Calculated properties

According to r2SCAN with spin–orbit coupling, hole-type charge carriers in CaTe$_2$F$_{10}$ in C2/c (remark: The holes are so heavy that they may hop rather than move in bands, which the calculation assumes) has a Seebeck coefficient at 300 K and a carrier concentration of 1e+18 cm⁻³ of 700 μV K⁻¹, a Seebeck coefficient at 300 K and a carrier concentration of 1e+19 cm⁻³ of 502 μV K⁻¹, a Seebeck coefficient at 300 K and a carrier concentration of 1e+20 cm⁻³ of 306 μV K⁻¹ and a Seebeck coefficient at 300 K and a carrier concentration of 1e+21 cm⁻³ of 133 μV K⁻¹.

At the r2SCAN+rVV10 level, PuHBr$_4$ in P-1 shows a magnetization M of 0.83 μB/atom.

According to r2SCAN0, tetragonal CsAuI$_3$ perovskite (on the r2SCAN+rVV10 structure) has a computed E$_{gap}$ of 1.34 eV. Measurements on it find a band gap of 1.31 eV (mixed-valence double perovskite, direct).

According to DFT (r2SCAN), a Pd$_2$B contact to diamond(110) has an interface energy per unit area of 4.41 J/m2.

At the r2SCAN+rVV10 level, ZnWO$_4$ in C2/c (at 600 K) shows a median free path of the heat carriers of 11 nm, a median group velocity of heat-carrying phonons of 2.4 km s⁻¹ and a median lifetime of heat-carrying phonons of 4.7 ps.

At the DFT (PBEsol) level, BeCN$_2$ in I-4m2 (+1% uniaxial strain along [001]) (remark: doubtful) shows an orientation-averaged phonon thermal conductivity at 300 K of 62.58 W/m-K, a κ$_L$ along the c axis at 300 K of 54.92 W/m-K and an isotropic average of the lattice thermal conductivity tensor at 300 K in the absence of isotopic disorder of 62.74 W/m-K.

At the DFT (PBE) level, InSb$_2$Se$_4$Br in C2/m shows an E$_{form}$ of -0.42 eV atom⁻¹.

According to r2SCAN+D3(BJ), In$_3$Al$_3$S$_2$Te$_4$ in Cm has a computed smallest direct gap of 1.655 eV.

According to r2SCAN+rVV10, AlSbI$_6$ in C2/m has an energy separation between the two highest valence bands of 0.00 eV.

At the DFT (r2SCAN) level, Sr$_2$PdIn$_3$ in P6$_3$/mmc shows a computed E$_{gap}$ of 0.00 eV.

At the DFT (r2SCAN) level, CaV$_2$O$_6$ in C2/c (at 300 K) shows a median group velocity of heat-carrying phonons of 2.7 km s⁻¹.

At the r2SCAN+rVV10 level, BaSeS$_3$ in Pnma shows a mean vibrational wavenumber of the Ba sublattice of 76 1/cm, a mean vibrational wavenumber of the Se sublattice of 182 1/cm and a mean vibrational wavenumber of the S sublattice of 203 1/cm.

According to r2SCAN+rVV10, Ag$_3$NpCl$_8$ in R-3m has a magnetization M of 0.00 μB/atom.

According to DFT (r2SCAN), Ba2AgWO6 in C2/m has a magnetization M of 0.00 μB/atom.

According to DFT (r2SCAN), brannerite-type CuV2O6 in C2/m has an electron band mass of 17.00 m0.

At the r2SCAN+rVV10 level, Ru(10-10) on top of AlSb(110) (remark: this method failed a lab check: work of separation) shows an interfacial work of separation of 2.83 J/m2.